## HfN(111)/GaN(0001) interface with Mg substituted for Ga, 2.85×10¹⁴ per cm²
DFT-HSE06 results
remark: another sort of site lies lower; a lone dopant may differ; an idealized interface; the same calculation in r2SCAN failed its lab check on Si and Ge
change in n-type Schottky barrier height (doped − undoped): 1.28 eV

## Bi substituting for Si at the NiSi(001)/Si(001) interface, 1.12×10¹⁴ per cm²
DFT-r2SCAN results
remark: a lone dopant may differ; an idealized interface; this method failed its lab check
change in n-type Schottky barrier height (doped − undoped): -0.10 eV

## H interstitial at the ScSi(010)/Si(001) interface, 1.69×10¹⁴ per cm²
DFT-HSE06 results
remark: the Fermi level reaches a band edge; an idealized interface; the same calculation in r2SCAN failed its lab check
change in n-type Schottky barrier height (doped − undoped): 0.00 eV

## N_Si at the Al(001)/Si(001) interface, 1.69×10¹⁴ per cm²
DFT-HSE06 results
remark: another sort of site lies lower; a lone dopant may differ; an idealized interface; the same calculation in r2SCAN failed its lab check
change in n-type Schottky barrier height (doped − undoped): -0.27 eV

## NiSi(100)/Si(111) interface with In substituted for Si, 0.65×10¹⁴ per cm²
DFT-r2SCAN results
remark: an idealized interface; this method failed its lab check
change in n-type Schottky barrier height (doped − undoped): 0.02 eV